Simulation summary

With PBE, we obtain for TiSi (Cmmm, No. 65) a volume of the conventional unit cell (Z = 2) of 58.48 Å³. Calculations on KBiO3 (R-3c) with PBEsol yield a volume of the conventional unit cell (hexagonal axes) of 442.0 Å³ and a number of atoms in the cell of 30. With rev-vdW-DF2, we obtain for Cu2CrI6 (R3) a volume of the conventional unit cell (hexagonal axes, 27 atoms) of 854.9 Å³ and a volume per atom of 31.66 Å³. With PBEsol, we obtain for SrMnZn3 (Pm-3m, No. 221) (remark: not the ground state) a volume of the conventional unit cell (5 atoms) of 105.8 Å³. With MACE-MPA-0 (machine-learned potential), we obtain for Ni3Au3Sn2 (Pm, No. 6) a volume of the conventional unit cell of 130.0 Å³ and a number of atoms in the cell of 8. With optB88-vdW, we obtain for Ca2BiF (P4/nmm, No. 129) a volume of the conventional unit cell of 194.8 Å³ and a number of atoms in the cell of 8. With r²SCAN, we obtain for La2Ce3PuN6 (C2/m) a volume of the conventional unit cell of 403.7 Å³ and a number of formula units Z of 2. Calculations on ZrCuGa (F-43m, No. 216) with vdW-DF-cx yield a volume of the conventional unit cell (12 atoms) of 208.8 Å³ and a volume per atom of 17.40 Å³. Calculations on MgPbS2 (R-3m, No. 166) with PET-OMat-S (machine-learned potential) yield a volume of the conventional unit cell (hexagonal axes) of 267.7 Å³ and a number of atoms in the cell of 12. With r2SCAN+U, we obtain for Ca2CrF6 (P42/mnm, No. 136) a volume of the conventional unit cell of 264.1 Å³ and a number of atoms in the cell of 18. With PET-OMAD-S (machine-learned potential), we obtain for HgZn7S7Se (P3m1, No. 156) a volume of the conventional unit cell of 323.8 Å³, a number of formula units Z of 1 and a volume per atom of 20.24 Å³. With SevenNet-0+D3(BJ) (machine-learned potential), we obtain for BiAlO3 (R3m, No. 160) a volume of the conventional unit cell (hexagonal axes, Z = 3) of 196.7 Å³. With r²SCAN, we obtain for Cr3Te4 (C2/m) a volume of the conventional unit cell (14 atoms) of 350.8 Å³ and a volume per atom of 25.06 Å³. With HSE06, we obtain for Ga2SnGeO7 (Cm, No. 8) a volume of the conventional unit cell of 268.1 Å³, a number of formula units Z of 2 and a volume per atom of 12.19 Å³. Calculations on zinc-blende InAs (F-43m) with SCAN yield a volume of the conventional unit cell of 225.1 Å³, a number of formula units Z of 4 and a volume per atom of 28.14 Å³. With Tersoff (force field), we obtain for zincblende BeO a volume of the conventional unit cell of 59.32 Å³ and a number of atoms in the cell of 8. Calculations on Sc2TcAl (P4/mmm, No. 123) with r²SCAN yield a volume of the conventional unit cell (4 atoms) of 72.00 Å³ and a volume per atom of 18.00 Å³. With r²SCAN, we obtain for ordered Mg0.5Cd0.5SiP2 (I-42m, No. 121) a volume of the conventional unit cell (16 atoms) of 334.6 Å³. With PBEsol, we obtain for Ta4InGa (C2/m) a volume of the conventional unit cell of 212.3 Å³, a number of atoms in the cell of 12 and a volume per atom of 17.69 Å³. With PBEsol, we obtain for Ti4AlSi3 (I4/mmm, No. 139) a volume of the conventional unit cell of 229.4 Å³, a number of atoms in the cell of 16 and a volume per atom of 14.34 Å³. Calculations on TiNbTe4 (C2/m, No. 12) with r2SCAN+D4 yield a volume of the conventional unit cell (Z = 6) of 990.7 Å³. Calculations on Rb4OBr2 (I4/mmm, No. 139) with r²SCAN yield a volume of the conventional unit cell of 512.9 Å³ and a number of formula units Z of 2. Calculations on VSe2 (P-3m1, No. 164) with LDA yield a volume of the conventional unit cell (Z = 1) of 54.35 Å³. With HSE06, we obtain for CsBaBi (Pnma, No. 62) a volume of the conventional unit cell (Z = 4) of 610.6 Å³. With BEEF-vdW, we obtain for HfPdCuGa2 (I-4m2) a volume of the conventional unit cell (Z = 2) of 165.6 Å³ and a volume per atom of 16.56 Å³. Calculations on AgAuIn2Sn2 (P-4m2, No. 115) with MACE-MPA-0 (machine-learned potential) yield a volume of the conventional unit cell of 153.7 Å³, a number of formula units Z of 1 and a volume per atom of 25.61 Å³. With r²SCAN, we obtain for LaGaSe2 (Pmc21, No. 26) a volume of the conventional unit cell of 200.1 Å³, a number of formula units Z of 2 and a volume per atom of 25.01 Å³. With PBE, we obtain for thortveitite-type In2Ge2O7 (C2/m) a volume of the conventional unit cell of 296.8 Å³, a number of formula units Z of 2 and a volume per atom of 13.49 Å³. With HSE06, we obtain for SiTe2O8 (P2/c, No. 13) a volume of the conventional unit cell (22 atoms) of 284.2 Å³. With r²SCAN, we obtain for CaWF6 (Fm-3m, No. 225) a volume of the conventional unit cell of 595.1 Å³ and a number of atoms in the cell of 32. With LDA, we obtain for InSb (P4/nmm) a volume of the conventional unit cell (4 atoms) of 107.9 Å³. With r²SCAN, we obtain for NdRh2P2 (P4/nmm, No. 129) a volume of the conventional unit cell of 164.5 Å³, a number of atoms in the cell of 10 and a volume per atom of 16.45 Å³.